DFT-r2SCAN gives Y2Co3Ge (space group P63/mmc) a cell volume of 197.3 Å³ and a number of formula units Z of 2. DFT-r2SCAN gives zinc-blende CdSe (space group F-43m) a cell volume of 231.3 Å³ and a number of formula units Z of 4. MACE-MPA-0 (machine-learned potential) predicts that RuCoPtNi (space group Pmmm) has a cell volume of 51.97 Å³, a number of formula units Z of 1 and a volume per atom of 12.99 Å³. SCAN gives CaLa2SnO6 (space group R-3) a cell volume (hexagonal axes, Z = 3) of 433.1 Å³.